Reported measurements

| composition | unit cell volume [Å³], experimental |
|---|---|
| YbPtSn (Fe2P type, P-62m, Z = 3) | 184 |
| WS2 (2H, P63/mmc, 6 atoms per cell) | 106.1 |